copper(II) pyrophosphate [P21/m]
functional: r2SCAN+rVV10
cell volume V (44 atoms): 498.1 Å³

high-temperature monoclinic bismuth phosphate
functional: DFT (PBE)
cell volume V (Z = 2): 169.9 Å³
volume per atom: 14.16 Å³

PbV5 [Cmmm]
functional: BEEF-vdW
cell volume V: 182.2 Å³
number of formula units Z: 2

face-centered cubic copper
functional: GFN1-xTB (tight binding)
cell volume V: 55.92 Å³
number of atoms in the cell: 4